Computed values

Sc2MgZr in P4mm, No. 99 | r²SCAN | magnetic moment: 0.00 μB per formula unit
Mn3GaN in Pm-3m, No. 221 | GGA-PBEsol | magnetic moment: 2.89 μB per formula unit
Na2Hg2CdS4 in Pbcn, No. 60 | r2SCAN+rVV10 | magnetic moment: 0.00 μB per formula unit
FeNiSbBr in P3m1 | GGA-PBE (remark: another spin order may be lower) | magnetic moment: 1.97 μB per formula unit
wurtz-stannite Li2CdSnS4 | r2SCAN+rVV10 | magnetic moment: 0.00 μB per formula unit
Na3MoN3 in Cc, No. 9 | r²SCAN | magnetic moment: 0.00 μB per formula unit
Y2ZnMnO6 in P21/c, No. 14 | r2SCAN+U | magnetic moment: 3.0 μB per formula unit
CdPdF6 in R-3, No. 148 | r2SCAN+rVV10 | magnetic moment: 0.00 μB per formula unit
CeSF in P63/mmc | MS1 (remark: another spin order may be lower) | magnetic moment: 1.00 μB per formula unit
KSbTe2 in R-3m, No. 166 | r2SCAN+rVV10 | magnetic moment: 0.00 μB per formula unit
BaMo2S3 in P-1, No. 2 | r²SCAN | magnetic moment: 0.00 μB per formula unit
SrBiRuO6 in P312 | r²SCAN | magnetic moment: 0.00 μB per formula unit
sapphire (Al2O3) | HSE | magnetic moment: 0.00 μB per formula unit
SrLa2GeTe2 in P-3m1, No. 164 | r2SCAN+rVV10 | magnetic moment: 0.00 μB per formula unit
TlNO2 in Amm2, No. 38 | r²SCAN | magnetic moment: 0.00 μB per formula unit
BaMgSi in P4/nmm, No. 129 | rev-vdW-DF2 | magnetic moment: 0.00 μB per formula unit